Q: What does r2SCAN+rVV10 give for Pd21Ge8 (I41/a)?
A: The cell volume is 1717 Å³ and the number of atoms in the cell is 116.

Q: What does LDA give for hexagonal O3Pr2?
A: The unit cell volume is 76.15 Å³ and the number of atoms in the cell is 5.

Task: estimate the MACE-MPA-0 (machine-learned potential) result for AlLuSeTe3Zn (#1).
Answer: cell volume (7 atoms) 231.8 Å³

Q: What does SevenNet-l3i5 (machine-learned potential) give for chalcopyrite As2GeZn?
A: The conventional cell volume is 377.1 Å³, the number of formula units Z is 4 and the volume per atom is 23.57 Å³.